Calculated properties

| Compound | Space group | Theory | Intralayer hole effective mass [m_e] | Density-of-states mass md* for holes [m_e] | Nv at 300 K [cm⁻³] | Energy offset ΔE to the next same-spin valence band [eV] | Energy spacing ΔE between the α- and β-spin valence-band tops [eV] |
|---|---|---|---|---|---|---|---|
| scandium neptunium bromide ScNpBr₆ | C2/m | r2SCAN+rVV10 | 2.8 | 2.5 | 1e+20 | 0.05 | 1.65 |